According to r2SCAN+rVV10, an interstitial Cu atom (Cu(i)) in HgCdTe2 [R3m, rhombohedral] has an E_bind (single Cu interstitial) of -1.47 eV, a V(host + one Cu atom) − V(host) of 17.7 Å³ and a ΔM_tot of the cell on adding one Cu atom of 0.00 Bohr magnetons.